{"formula": "Ga₄AsBi₃", "sg": "#38", "case": "using the Ga₄AsSb₃ cell parameters", "xc": "SevenNet-l3i5 (machine-learned potential)", "lowest optical phonon at the zone centre (negative if imaginary) [cm⁻¹]": 11.99}